At the SCAN+rVV10 level, a (001)-oriented surface of Ba₃CaMg [Cmcm, #63] (9.3 Å thick film) (remark: doubtful: it includes the strain energy of another functional's geometry) shows a surface energy of 0.4 J/m2.